monoclinic Zr2LiN3 (C2/m), gap: HSE06, wavelength: 589, thickness: 500; PBE with spin-orbit coupling, by independent particles and with the shift to HSE06's gap, where absorption reaches 1 per μm (remark: by direct transitions alone, 0.76 eV above the indirect gap); photon energy at which absorption reaches 1 per μm with spin-orbit coupling 2.23 eV